When Hf2ZrVZn2Ga2 (C222) is calculated with HISS, the near-Fermi-level density of states (DOS, window half-width ≈ 0.4 eV) is 0.426 states/eV per atom and the HfZrZnGa–HfVZnGa mixing energy (I-4m2 endmembers as reference) is 32.66 meV per atom.
We ran HISS on Y2Ag2SiGe (P-6m2) (1 + 1 superlattice) and found that its near-Fermi-level density of states (DOS, window half-width ≈ 0.4 eV) is 0.220 states/eV per atom.
When Ti4CoIrAl4 (P-1, no. 2) is calculated with v2-sregTM, the near-Fermi-level density of states (DOS, window half-width ≈ 0.4 eV) is 0.745 states/eV per atom, the spin polarization ratio near the Fermi energy is -1.09 % and the highest spin moment of any atom is 1.180 μ_B.
We ran DFT (PBEsol) on HfTiCr4 (Pmma, no. 51) (ε_[100] = -1.5%, uniaxial) and found that its near-Fermi-level density of states (DOS, window half-width ≈ 0.4 eV) is 0.698 states/eV per atom, its strain-induced change in total energy is 1.921 meV per atom and its uniaxial stress (tension positive) is -2.953 GPa.
We ran DFT (r2SCAN) on Co13Sn3 (Pm-3m, no. 221) and found that its near-Fermi-level density of states (DOS, window half-width ≈ 0.4 eV) is 0.733 states/eV per atom, its spin polarization ratio near the Fermi energy is -58.20 % and its highest spin moment of any atom is 2.133 μ_B.
When a neutral Ir vacancy defect in Ca4Ir (Pm-3m, no. 221) (40-atom simulation cell) is calculated with mBEEF, the near-Fermi-level density of states (DOS, window half-width ≈ 0.4 eV) is 0.669 states/eV per atom.
We ran HSEsol on Ta5W (Cmmm, no. 65) and found that its near-Fermi-level density of states (DOS, window half-width ≈ 0.4 eV) is 0.860 states/eV per atom and its highest Γ-point phonon frequency of the simulation cell is 182.9 cm^-1.
We ran DFT-LDA on Hf2Zr2Se3S2Te3 (Pm, no. 6) and found that its near-Fermi-level density of states (DOS, window half-width ≈ 0.4 eV) is 0.237 states/eV per atom.
We ran hybrid DFT (HSE06) on As substituting for Ge (next to 1 Ge, 3 Rh and 5 Y) in Y3RhGe3 (P-1) (1 in 12) and found that its near-Fermi-level density of states (DOS, window half-width ≈ 0.4 eV) is 0.405 states/eV per atom.
When Hg substituting for Al (site 1 of 4) in CuAl3 (R-3m) (1 in 24) is calculated with OFR2, the near-Fermi-level density of states (DOS, window half-width ≈ 0.4 eV) is 0.366 states/eV per atom.
We ran DFT (r2SCAN) on a neutral Co vacancy defect in YCo4Ni8 (C2/m, no. 12) (26-atom simulation cell) and found that its near-Fermi-level density of states (DOS, window half-width ≈ 0.4 eV) is 0.971 states/eV per atom, its spin polarization ratio near the Fermi energy is -66.50 %, its M_tot per cell is 21.34 μ_B and its highest spin moment of any atom is 1.869 μ_B.
We ran HISS on a neutral Mg vacancy in Mg2LaZn4 (I4/mmm) (28-atom cell) and found that its near-Fermi-level density of states (DOS, window half-width ≈ 0.4 eV) is 0.347 states/eV per atom.